Computed values

When Ti2CBi (Pmmn) is calculated with r2SCAN+rVV10, the monolayer strain on release from the crystal is 0.0 %, the layer-to-layer distance in the crystal is 10.63 Å and the nearest atom-pair distance across the interlayer gap is 4.09 Å.